Q: What does r²SCAN give for Hf4ZnC2 in Cmcm?
A: The energy above hull is 32 meV/atom, the cohesive energy is 6.74 eV/atom, the states at Fermi level is 0.38 per eV per atom, the unenhanced Sommerfeld coefficient is 6.23 mJ/(mol K²), the density is 12.17 g/cm³ and the formation energy with spin-orbit coupling is -0.721 eV/atom.

Task: estimate the PBEsol+DMFT result for Ba4Mo2SO7 in C2/m.
Answer: electronic heat capacity coefficient γ 39.21 mJ/(mol K²)